{"compound": "CaZn2Ge2", "space_group": "C2/m", "system": "using the SrZn2Ge2 cell parameters", "method": "DFT (PBEsol)", "remark": "doubtful", "electron-phonon coupling constant λ": 0.273, "electrons' mean free path at 300 K [nm]": 11.55}